Calculations on Na2LaGdTe4 (#66) with r2SCAN+rVV10 yield a conventional cell volume (32 atoms) of 1043 Å³ and a volume per atom of 32.58 Å³.
With r2SCAN+rVV10, we obtain for SrMg2Bi2 (#164) a conventional cell volume (5 atoms) of 158.2 Å³.
With PET-OMat-S (machine-learned potential), we obtain for CaV2O4 (#227) a conventional cell volume (56 atoms) of 707.8 Å³.
Calculations on TaMoCo6 (#123) with EAM (force field) yield a conventional cell volume of 98.37 Å³ and a number of atoms in the cell of 8.